Calculated properties

Task: estimate the r2SCAN result for La$_{2}$TeF$_{4}$ (space group R$\bar{3}$m, No. 166).
Answer: hole Fröhlich coupling constant 3.22, binding energy E$_{pol}$ of a hole polaron 131 meV and average longitudinal optical (LO) phonon energy 38 meV

Task: estimate the r2SCAN+rVV10 result for CsAgPmCl$_{5}$ (space group C2/c, No. 15).
Answer: average electron effective mass 0.75 m₀